DFT results

MACE-MPA-0 (machine-learned potential) predicts that Pt4NiAg (101) (space group P4/mmm) (10.7 Å thick film) has a surface energy of 1.73 J/m2. HSE06+SOC gives holes in Sr2Sb2O2Se3 (space group C2/m) a Seebeck coefficient at 600 K (doping 1e+18 per cm³) of 517 μV/K, a Seebeck coefficient at 600 K (doping 1e+19 per cm³) of 323 μV/K, a Seebeck coefficient at 600 K (doping 1e+20 per cm³) of 158 μV/K and a Seebeck coefficient at 600 K (doping 1e+21 per cm³) of 59 μV/K. r2SCAN+rVV10 predicts that ZnInGaSe3S (space group P1) has a field gradient Vzz (Zn) of -0.87 ×10²¹ V/m², a field gradient's asymmetry (Zn) of 0.67, a quadrupole coupling size (Zn) of 2.58 MHz, a highest NQR line (Zn) of 0.720 MHz, a field gradient Vzz (In) of -0.98 ×10²¹ V/m² and a field gradient's asymmetry (In) of 0.70. PET-OMAD-S (machine-learned potential) predicts that MgMoPt6 (space group P4/mmm) has a lowest optical phonon at the zone centre (negative if imaginary) of 89.35 cm⁻¹. r2SCAN+rVV10 predicts that Te-Ge-Se glass (40 at.% Ge and 15 at.% Se, balance Te) (remark: a learned potential made the glass) has a harmonic heat capacity (100 K) of 0.194 J/(g K), a harmonic heat capacity (150 K) of 0.222 J/(g K), a harmonic heat capacity (200 K) of 0.235 J/(g K), a harmonic heat capacity (250 K) of 0.241 J/(g K), a harmonic heat capacity (300 K) of 0.245 J/(g K) and a harmonic heat capacity (400 K) of 0.249 J/(g K). ensemble Monte Carlo (on r2SCAN's valleys corrected by HSE06, with an input set by hand) gives AgGaTe2 (space group I-42d) (bands: hse06, direction: fastest, kelvin: 300, field: 20, length: 50, screening: 0.025) (remark: with an input chosen by hand) a maximum drift velocity of electrons of 1.55 10⁷ cm/s, a field at which electrons reach 90% of their maximum velocity of 6.7 kV/cm, a field at the electrons' peak velocity of 9.1 kV/cm, a fall of the electrons' velocity between the field of its maximum and twice that field of 36 %, a drift velocity of electrons at 20 kV/cm of 0.909 10⁷ cm/s and a mean energy of electrons at 20 kV/cm of 0.435 eV. HSEsol predicts that a neutral Ga-on-C antisite in Hf3GaC2 (space group P63/mmc) (36-atom cell) has a density of states within about 0.4 eV of the Fermi level of 0.237 states/eV per atom. r²SCAN predicts that CaMgCu2Ge2 (space group P-3m1) has a volume of 17.7 Å³/atom. PET-OMAD-S (machine-learned potential) gives Mo2IrCuAl2 (space group F222) a lowest optical phonon at the zone centre (negative if imaginary) of 100.5 cm⁻¹. r²SCAN gives La2Pt6ZnP (space group Pmmn) a nearest neighbours (Pt–P) of 2.34 Å, a nearest neighbours (Pt–Zn) of 2.51 Å and a nearest neighbours (La–Pt) of 3.08 Å. HSE12 gives Rb2LiAuH6 (space group I4/mmm) an electron effective mass of 0.88 m_e. r2SCAN+rVV10 shifted to the HSE06 gap gives UHSBr (space group R3m) a calculated onset above band gap of 0.42 eV, an onset of direct absorption at 10 per μm of 2.70 eV, a direct absorption at 589 nm of 0.00 per μm and an efficiency of an ideal solar cell 0.5 μm thick by direct absorption of 7.3 %.